HSE gives Zn3HgCd6S2Te8 in P1 a cell volume V of 622.3 Å³ and a number of formula units Z of 1.
GGA-PBEsol gives CaSiP2O8 in C2/m a volume of the conventional unit cell (Z = 2) of 263.8 Å³ and a volume per atom of 10.99 Å³.
r²SCAN predicts that HfNbCPb in P-3m1 has a cell volume V (8 atoms) of 138.2 Å³.
Stillinger-Weber (force field) gives CdZnSSe in R3m a unit-cell volume (hexagonal axes, 12 atoms) of 283.2 Å³ and a volume per atom of 23.60 Å³.
Stillinger-Weber (force field) gives HgZn3Te4 in Cm a cell volume V of 473.9 Å³, a number of formula units Z of 2 and a volume per atom of 29.62 Å³.
GGA-PBEsol gives Ti2Ag in I4/mmm a unit-cell volume of 99.41 Å³ and a number of formula units Z of 2.
r²SCAN predicts that RbTa3Mo6Si18N36 in P-6m2 has a unit cell volume (64 atoms) of 832.0 Å³.
LDA gives Zr2TiSnS8 in P2/m a cell volume of 242.4 Å³ and a number of atoms in the cell of 12.
SevenNet-0 (machine-learned potential) predicts that Ru3Zn in Pmmm has a cell volume V (4 atoms) of 55.66 Å³.
PBEsol+D3 predicts that CuSbBr4 in P2/m has a conventional cell volume (6 atoms) of 159.0 Å³.
r²SCAN predicts that Ba3SiS4O in R3m has a volume of the unit cell (hexagonal axes, 27 atoms) of 757.9 Å³.
GGA-PBEsol gives Sc3InGa2N6 in C2/m a unit-cell volume (Z = 2) of 259.6 Å³ and a volume per atom of 10.82 Å³.
r2SCAN0 gives NaBa3Mg8(PO4)8 in P-1 a conventional cell volume (52 atoms) of 777.9 Å³.
r2SCAN+rVV10 gives Bi3GaO6 in Cmc21 a unit cell volume (Z = 4) of 599.2 Å³.
HSE gives Na2Zn(C2O4)2 in P-1 a volume of the conventional unit cell (15 atoms) of 203.1 Å³ and a volume per atom of 13.54 Å³.
GGA-PBEsol gives NaSrTiNbO6 in F-43m a volume of the conventional unit cell (40 atoms) of 481.3 Å³.
r²SCAN gives SrAgAsO4 in Cmcm a cell volume V (28 atoms) of 425.3 Å³.
SevenNet-l3i5 (machine-learned potential) gives Zr8C2SO in C2/m a unit cell volume (Z = 2) of 428.3 Å³.
r2SCAN+D3(BJ) gives NiAs-type MgTe in P6_3/mmc a volume of the unit cell of 102.7 Å³, a number of formula units Z of 2 and a volume per atom of 25.68 Å³.
r²SCAN predicts that Mo6Ni3GaN2 in P2_1 has a unit-cell volume of 295.0 Å³ and a number of atoms in the cell of 24.
r²SCAN gives In5Ga2N7 in R3m a cell volume (hexagonal axes) of 604.3 Å³, a number of formula units Z of 3 and a volume per atom of 14.39 Å³.
HSE gives Tl3In2I5 in C2/m a unit cell volume (20 atoms) of 886.8 Å³ and a volume per atom of 44.34 Å³.
PBE+U predicts that rhombohedral BaTiO3 has a volume of the conventional unit cell (hexagonal axes) of 201.4 Å³ and a number of atoms in the cell of 15.
MACE-MPA-0 (machine-learned potential) predicts that Ti3V3MoMn in R-3 has a cell volume (hexagonal axes, Z = 6) of 697.2 Å³.
MACE-MPA-0 (machine-learned potential) predicts that Pt3Co3Ni4 in P3m1 has a unit cell volume of 127.5 Å³ and a number of formula units Z of 1.
r²SCAN predicts that ScPtZn3 in Pm-3m has a unit-cell volume (15 atoms) of 240.3 Å³.
GGA-PBEsol predicts that K2Pt3Se4 in Fmmm has a unit cell volume (36 atoms) of 921.3 Å³.
revPBE+D3 predicts that RhGa3 in P42/mnm has a unit cell volume of 272.2 Å³ and a number of atoms in the cell of 16.
GGA-PBEsol predicts that LuZn2Ga in Cmcm has a volume of the unit cell of 272.9 Å³, a number of formula units Z of 4 and a volume per atom of 17.05 Å³.
GGA-PBEsol gives Sr2NiI in P2_1/m a conventional cell volume of 252.9 Å³ and a number of formula units Z of 2.
r2SCAN+rVV10 gives C9H13N5O3 in P-1 a unit cell volume of 508.8 Å³ and a number of formula units Z of 2.
SevenNet-0 (machine-learned potential) gives CsPbBr3 in R-3c a unit cell volume (hexagonal axes, 30 atoms) of 1263 Å³.